| formula | space group | functional | elastic constant C24 [GPa] | elastic constant C25 [GPa] | elastic constant C26 [GPa] | elastic constant C34 [GPa] | elastic constant C35 [GPa] | elastic constant C36 [GPa] |
|---|---|---|---|---|---|---|---|---|
| K2Cu3(SeO3)4 | P-1 | r²SCAN | 0.0 | -2.1 | 1.3 | -5.9 | 0.2 | 1.6 |